{"formula": "SrMgZnGa₂", "sg": "No. 119", "xc": "vdW-DF3-opt1", "unit-cell volume [Å³]": 213.3, "number of atoms in the cell": 10}
{"formula": "ordered CdHf₀.₅Ti₀.₅O₃", "sg": "No. 87", "xc": "DFT (PBE)", "cell volume [Å³]": 244.5, "number of atoms in the cell": 20}
{"formula": "C15 CaNi₂", "xc": "DFT (PBE)", "volume of the conventional unit cell [Å³]": 373.5, "number of formula units Z": 8}
{"formula": "NaGeVO₅", "sg": "No. 9", "xc": "DFT (r2SCAN)", "cell volume [Å³]": 380.2, "number of atoms in the cell": 32}
{"formula": "BaCaCoWO₆", "sg": "No. 216", "xc": "WC", "volume of the conventional unit cell [Å³]": 495.2, "number of atoms in the cell": 40, "volume per atom [Å³]": 12.38}
{"formula": "Pd₅TlAl₂", "sg": "No. 123", "xc": "DFT (r2SCAN)", "unit cell volume (Z = 1) [Å³]": 123.0}
{"formula": "Gd₄Mg₃Ag₉", "sg": "No. 221", "xc": "DFT (PBE)", "conventional cell volume (16 atoms) [Å³]": 350.6, "volume per atom [Å³]": 21.91}
{"formula": "Ac2BeO4", "sg": "C2/m", "xc": "hybrid DFT (HSE06)", "volume of the unit cell [Å³]": 394.0, "number of atoms in the cell": 28, "volume per atom [Å³]": 14.07}
{"formula": "HoIr", "sg": "No. 221", "xc": "DFT (PBEsol)", "volume of the conventional unit cell (Z = 1) [Å³]": 37.96}
{"formula": "Li₂NbBiO₆", "sg": "No. 148", "xc": "MACE-MPA-0 (machine-learned potential)", "cell volume (hexagonal axes, 30 atoms) [Å³]": 357.0, "volume per atom [Å³]": 11.90}
{"formula": "Al₂SiO₅", "sg": "No. 63", "xc": "DFT (PBEsol)", "unit cell volume (32 atoms) [Å³]": 297.2}
{"formula": "TlReOCl₅", "sg": "No. 9", "xc": "r2SCAN+rVV10", "conventional cell volume [Å³]": 767.4, "number of formula units Z": 4, "volume per atom [Å³]": 23.98}